DFT results

Task: estimate the DFT (r2SCAN) result for intermetallic Y6Co2Sn (space group No. 71).
Answer: electronic density of states at the Fermi level N(E_F) 0.54 per eV per atom

Task: estimate the r²SCAN+U result for double perovskite La2CuIrO6 (space group No. 2).
Answer: electronic density of states at the Fermi level N(E_F) 0.062 per eV per atom

Task: estimate the DFT (r2SCAN) result for intermetallic La2Pd3AuZn4 (space group No. 115).
Answer: electronic density of states at the Fermi level N(E_F) 0.55 per eV per atom

Q: What does DFT (r2SCAN) give for Hf2WPd (space group P4/mmm)?
A: The electronic density of states at the Fermi level N(E_F) is 0.62 per eV per atom.

Q: What does DFT (r2SCAN) give for Ca5Zn2Sn (space group I4/mcm)?
A: The electronic density of states at the Fermi level N(E_F) is 0.72 per eV per atom.

Task: estimate the r²SCAN+rVV10 result for gallium molybdenum telluride (GaMo3Te3) (space group No. 176).
Answer: electronic density of states at the Fermi level N(E_F) 0.075 per eV per atom

Task: estimate the DFT (r2SCAN) result for cubic SrRuO3 (space group No. 221).
Answer: electronic density of states at the Fermi level N(E_F) 0.23 per eV per atom

Task: estimate the DFT (r2SCAN) result for MgHf2ZrN4 (space group Imma).
Answer: electronic density of states at the Fermi level N(E_F) 0.21 per eV per atom

Task: estimate the DFT (r2SCAN) result for hafnium zirconium tin carbide (HfZrSnC) (space group No. 186).
Answer: electronic density of states at the Fermi level N(E_F) 0.39 per eV per atom

Task: estimate the DFT (r2SCAN) result for intermetallic Sc4Co3Al16 (space group No. 123).
Answer: electronic density of states at the Fermi level N(E_F) 0.24 per eV per atom

Q: What does DFT (r2SCAN) give for neodymium iron phosphide (Nd2Fe12P7) (space group No. 174)?
A: The electronic density of states at the Fermi level N(E_F) is 0.51 per eV per atom.

Task: estimate the DFT (r2SCAN) result for SrZn2 (space group P6/mmm).
Answer: electronic density of states at the Fermi level N(E_F) 0.70 per eV per atom

Task: estimate the DFT (r2SCAN) result for ytterbium rhodium carbide (YbRh3C) (space group No. 221).
Answer: electronic density of states at the Fermi level N(E_F) 1.44 per eV per atom

Q: What does DFT (r2SCAN) give for intermetallic Ca2MgIn8 (space group No. 123)?
A: The electronic density of states at the Fermi level N(E_F) is 0.43 per eV per atom.

Task: estimate the DFT (r2SCAN) result for intermetallic Ba8AlSn2 (space group No. 12).
Answer: electronic density of states at the Fermi level N(E_F) 0.29 per eV per atom

Task: estimate the DFT (r2SCAN) result for intermetallic FeRhAl2 (space group No. 123).
Answer: electronic density of states at the Fermi level N(E_F) 0.17 per eV per atom

Task: estimate the DFT (r2SCAN) result for Mo5B3 (space group I4/mcm).
Answer: electronic density of states at the Fermi level N(E_F) 0.48 per eV per atom

Q: What does DFT (r2SCAN) give for ScZrS3 (space group P21/m)?
A: The electronic density of states at the Fermi level N(E_F) is 0.58 per eV per atom.

Q: What does DFT (r2SCAN) give for intermetallic Ti4Ru5In (space group No. 123)?
A: The electronic density of states at the Fermi level N(E_F) is 0.23 per eV per atom.

Task: estimate the DFT (r2SCAN) result for vanadium molybdenum sulfide (V3MoS6) (space group No. 182).
Answer: electronic density of states at the Fermi level N(E_F) 0.029 per eV per atom

Task: estimate the DFT (r2SCAN) result for Fe2PtAu (space group P4/mmm).
Answer: electronic density of states at the Fermi level N(E_F) 0.65 per eV per atom

Q: What does DFT (r2SCAN) give for calcium copper aluminum germanide (CaCuAlGe2) (space group No. 119)?
A: The electronic density of states at the Fermi level N(E_F) is 0.35 per eV per atom.

Task: estimate the DFT (r2SCAN) result for Zr3VSe6 (space group R-3).
Answer: electronic density of states at the Fermi level N(E_F) 0.40 per eV per atom

Task: estimate the DFT (r2SCAN) result for scandium titanium tungsten carbide (ScTiW2C3) (space group No. 8).
Answer: electronic density of states at the Fermi level N(E_F) 0.38 per eV per atom

Task: estimate the DFT (r2SCAN) result for YSn3S6 (space group P21/m).
Answer: electronic density of states at the Fermi level N(E_F) 0.28 per eV per atom

Task: estimate the DFT (r2SCAN) result for intermetallic TaMoPt2 (space group No. 123).
Answer: electronic density of states at the Fermi level N(E_F) 0.88 per eV per atom

Task: estimate the DFT (r2SCAN) result for intermetallic La2RhAgZn4 (space group No. 38).
Answer: electronic density of states at the Fermi level N(E_F) 0.50 per eV per atom

Q: What does DFT (r2SCAN) give for zirconium carbide (Zr4C3) (space group No. 12)?
A: The electronic density of states at the Fermi level N(E_F) is 0.26 per eV per atom.

Q: What does DFT (r2SCAN) give for intermetallic Sm2Ni2In (space group No. 65)?
A: The electronic density of states at the Fermi level N(E_F) is 0.56 per eV per atom.

Task: estimate the DFT (r2SCAN) result for AgIn4Sn4 (space group I-42m).
Answer: electronic density of states at the Fermi level N(E_F) 0.50 per eV per atom

Task: estimate the DFT (r2SCAN) result for lithium lanthanum nickel silicide (LiLa2Ni4Si3) (space group No. 115).
Answer: electronic density of states at the Fermi level N(E_F) 0.71 per eV per atom

Q: What does DFT (r2SCAN) give for Co5PdS8 (space group F-43m)?
A: The electronic density of states at the Fermi level N(E_F) is 0.35 per eV per atom.